Simulation summary

Formula & Symmetry & Case & Functional & Remark & Result \\
\hline
strontium aluminum niobate (Sr$_{2}$AlNbO$_{6}$) & I4/m & -1.2% [110] uniaxial strain & DFT (r2SCAN) & doubtful & energy relative to the unstrained cell 1.428 meV/atom; uniaxial stress, positive in tension -3.289 GPa \\
beryllium oxide (BeO) & P6$_{3}$/m & - & DFT (r2SCAN) & - & mean phonon frequency (Be) 685 cm-1; mean phonon frequency (O) 548 cm-1 \\
Hf10CuSb5 & I422 & - & DFT (r2SCAN) & - & plasma frequency 2.48 eV; rms Fermi velocity 3.22 ×10⁵ m/s; resistivity times mean free path 28.1 ×10⁻¹⁶ Ω m²; lowest plasma frequency 1.74 eV; highest plasma frequency 3.52 eV; resistivity times mean free path along best axis 15.1 ×10⁻¹⁶ Ω m² \\
magnesium orthovanadate (Mg$_{3}$V$_{2}$O$_{8}$) & Cmce & temperature: 300, mass of: Mg, mass: 137.0 & Boltzmann equation in r²SCAN+U+rVV10, with Mg's mass set to 137 & - & mean lattice thermal conductivity at 300 K by the Boltzmann equation in r2SCAN+U, with one element's mass changed 6.65 W/(m K); lattice thermal conductivity in its best direction at 300 K by the Boltzmann equation in r2SCAN+U, with one element's mass changed 7.10 W/(m K); lattice thermal conductivity in its worst direction at 300 K by the Boltzmann equation in r2SCAN+U, with one element's mass changed 6.02 W/(m K); ratio of the best direction's lattice thermal conductivity to the worst's at 300 K by the Boltzmann equation in r2SCAN+U, with one element's mass changed 1.18; mean lattice thermal conductivity with one isotope of each element at 300 K by the Boltzmann equation in r2SCAN+U, with one element's mass changed 6.82 W/(m K); mean width of the phonons, as a share of their frequency, at 300 K by the Boltzmann equation in r2SCAN+U, with one element's mass changed 2.02 % \\
CaPaTaS6 & P-31c & - & r²SCAN+rVV10 shifted to the HSE06 gap & - & refractive index at 589 nm (across c) 3.34; refractive index at 589 nm (along c) 3.10 \\
fcc Pb(100)/orthorhombic SrN$_{6}$(113) stack, lattice match 2 & - & - & r²SCAN+rVV10 & this method failed a lab check: work of separation & work of separation 0.297 J/m² \\
K$_{2}$AcPuTe$_{4}$ & P2/m & - & r²SCAN+rVV10 shifted to the HSE06 gap & - & calculated onset above band gap 0.23 eV; onset of direct absorption at 10 per μm 3.46 eV; direct absorption at 589 nm 0.00 per μm; efficiency of an ideal solar cell 0.5 μm thick by direct absorption 12.5 % \\
GdMoO$_{4}$Cl(1 1 0) & C2/m & terminated by Cl over O & DFT (r2SCAN) & - & surface energy 0.49 J/m² \\
Na$_{3}$HF$_{2}$ & P-3m1 & - & LAK & - & mean electron mass 0.55 electron masses \\
MoPd$_{6}$Au & P4/mmm & - & DFT (r2SCAN) & - & elastic constant (C11) 267 GPa; elastic constant (C12) 167 GPa; elastic constant (C13) 156 GPa; elastic constant (C33) 259 GPa; elastic constant (C44) 90.5 GPa; elastic constant (C66) 103 GPa \\
bridgmanite (MgSiO3) & Pnma & at 300 K & DFT (r2SCAN) & - & median free path (heat carriers) 52 nm; median speed (heat carriers) 5.8 km/s; median lifetime (heat carriers) 6.6 ps \\
Bi$_{2}$GaO$_{5}$(1 0 0) & C2/c & terminated by O over Bi & DFT (r2SCAN) & - & outer atoms move out from slab middle (O) -0.14 Å \\